DFT results

According to DFT-PBEsol, cubic Laves phase NbCo₂ has a unit cell volume (24 atoms) of 292.9 Å³ and a volume per atom of 12.20 Å³.
At the RPBE level, BSb (space group F-43m) shows a unit cell volume of 152.6 Å³ and a number of formula units Z of 4.
At the PET-OMat-S (machine-learned potential) level, tetragonal Fe₂CoPt₂ (space group I4mm) shows a unit cell volume (Z = 2) of 133.9 Å³ and a volume per atom of 13.39 Å³.
At the DFT (r2SCAN) level, Rb2RuO4 (space group P21/c) shows a unit cell volume (28 atoms) of 558.0 Å³.
At the r2SCAN+D4 level, Li6GaAs3 (space group R-3c) shows a unit cell volume (hexagonal axes) of 1087 Å³ and a number of formula units Z of 6.
At the PET-MAD-S 1.6 (machine-learned potential) level, trigonal MgAu₂ZnAl (space group P3m1) shows a unit cell volume of 90.13 Å³, a number of atoms in the cell of 5 and a volume per atom of 18.03 Å³.
According to r2SCAN+U, trigonal Bi₂FeO₆ (space group P312) has a unit cell volume (9 atoms) of 118.0 Å³.
At the DFT (r2SCAN) level, monoclinic ZrTiGe₂N₅ (space group P2₁/m) shows a unit cell volume of 641.5 Å³, a number of atoms in the cell of 54 and a volume per atom of 11.88 Å³.
According to DFT (r2SCAN), AgAsF6 (space group R-3) has a unit cell volume (hexagonal axes, Z = 3) of 336.0 Å³.
According to DFT (r2SCAN), Pb3GeSn2 (space group P3m1) has a unit cell volume of 218.0 Å³ and a number of formula units Z of 1.
According to PBEsol+D3, tetragonal CdIn₂GeN₄ (space group I4̄2m) has a unit cell volume (Z = 2) of 229.2 Å³.
According to r2SCAN+rVV10, orthorhombic AcCdAsSe (space group Pmmn) has a unit cell volume (8 atoms) of 229.2 Å³.
According to DFT (r2SCAN), Ti3BC3 (space group P4/mmm) has a unit cell volume of 69.49 Å³ and a number of formula units Z of 1.
At the r2SCAN+U level, rhombohedral Ni₂ScAsO₆ (space group R3) shows a unit cell volume (hexagonal axes, 30 atoms) of 302.7 Å³ and a volume per atom of 10.09 Å³.
At the vdW-DF3-opt1 level, hexagonal TaW₂ (space group P6₃/mmc) shows a unit cell volume (Z = 4) of 205.9 Å³ and a volume per atom of 17.16 Å³.
According to GAM, hexagonal CeLiGe (space group P6₃/mmc) (remark: doubtful) has a unit cell volume of 143.6 Å³, a number of formula units Z of 2 and a volume per atom of 23.93 Å³.